Simulation summary

Compound & Symmetry & Theory & Result \\
\hline
Zn2ScAl3O8 & R-3m & PBEsol & cell volume (hexagonal axes) 421.2 Å³; number of formula units Z 3 \\
rutile-type PdF2 & P42/mnm & r2SCAN+rVV10 & cell volume 83.22 Å³; number of formula units Z 2 \\
monoclinic ScNi2B2 & C2/c & r²SCAN & unit-cell volume (20 atoms) 219.8 Å³ \\
trigonal Nb2Ni11Ga7 & P-3m1 & r²SCAN & unit cell volume (Z = 1) 247.0 Å³ \\
rhombohedral Zr5Ge2Te4 & R-3m & r2SCAN+D4 & unit cell volume (hexagonal axes) 810.8 Å³; number of formula units Z 3 \\
orthorhombic carbon diselenide & Pbcn & SevenNet-l3i5+D3(BJ) (machine-learned potential) & conventional cell volume 397.4 Å³; number of formula units Z 4 \\
ErMnGe & Pnma & r²SCAN & volume of the conventional unit cell (12 atoms) 231.5 Å³; volume per atom 19.29 Å³ \\
tetragonal TaNi2Al5 & I4/mmm & r²SCAN & unit cell volume 219.7 Å³; number of formula units Z 2 \\
cubic K2LiAlF6 & - & r²SCAN & volume of the unit cell (40 atoms) 478.4 Å³ \\
Mg2Zn2SnGeO8 & C2/m & r²SCAN & conventional cell volume 304.2 Å³; number of atoms in the cell 28 \\
monoclinic NaAuBaSe2 & P2/c & MACE-MPA-0 (machine-learned potential) & cell volume V 308.9 Å³; number of atoms in the cell 10 \\
Na3Ti2TcO9 & P21/c & r²SCAN & cell volume (Z = 4) 651.6 Å³ \\
PbCO4 & I41md & PBE & volume of the conventional unit cell (24 atoms) 391.1 Å³ \\
monoclinic MnRe2FeB4 & Pm & r²SCAN & unit cell volume 73.88 Å³; number of atoms in the cell 8; volume per atom 9.234 Å³ \\
tetragonal vanadium(II) oxide & P4/nmm & HSE06 & volume of the unit cell (Z = 2) 34.51 Å³ \\
Ca4Rh7Bi6 & Im-3m & r²SCAN & unit cell volume 716.4 Å³; number of formula units Z 2; volume per atom 21.07 Å³ \\
orthorhombic NaAl5Ti2O12 & Pbam & r2SCANh & cell volume 402.8 Å³; number of atoms in the cell 40 \\
monoclinic ZnScGaO4 & P21/m & r²SCAN & cell volume V 159.5 Å³; number of formula units Z 2 \\
Pd2BiTe & P-6m2 & HSE06 & volume of the unit cell 87.60 Å³; number of formula units Z 1 \\
Ba2SbI & I41/amd & r2SCAN+rVV10 & volume of the conventional unit cell (16 atoms) 712.5 Å³; volume per atom 44.53 Å³ \\
MgPtRhIn & F-43m & HSE06 & unit cell volume 255.4 Å³; number of atoms in the cell 16; volume per atom 15.96 Å³ \\
monoclinic Pb15RhS32 & C2 & HSE06 & volume of the conventional unit cell (96 atoms) 2293 Å³; volume per atom 23.89 Å³ \\
tetragonal ordered LiTiPtAl0.25Ga0.75 & I4mm & r²SCAN & volume of the unit cell (32 atoms) 481.7 Å³ \\
cubic HfSn3C4 & P-43m & PET-OMat-S (machine-learned potential) & cell volume V (Z = 1) 131.9 Å³ \\